In the lab, Bi2Te3 (R-3m) shows a hole mass of 0.21 m_e (300 K). In the lab, Bi2Te3 (tetradymite, R-3m) shows an electron mass of 0.58 m_e (density-of-states). Bi2Te3 (space group No. 160) was studied in HSE06 + SOC, where its minimum electron effective mass m*e,min over all directions equals 0.17 mₑ, its electron effective mass along the heaviest direction equals 2.6 mₑ, its DOS effective mass md* of the conduction band equals 0.58 mₑ, its conduction-band effective DOS at 300 K equals 1.1e+19 per cm³, its hole effective mass mp* equals 0.58 mₑ and its smallest principal hole effective mass equals 0.48 mₑ.
Within hybrid DFT (HSE06), Bi2MnTe4 (space group No. 166) is found to have a minimum electron effective mass m*e,min over all directions of 0.28 mₑ, an electron effective mass along the heaviest direction of 0.63 mₑ, a DOS effective mass md* of the conduction band of 0.92 mₑ, a conduction-band effective DOS at 300 K of 2.2e+19 per cm³, a hole effective mass mp* of 0.50 mₑ and a smallest principal hole effective mass of 0.46 mₑ.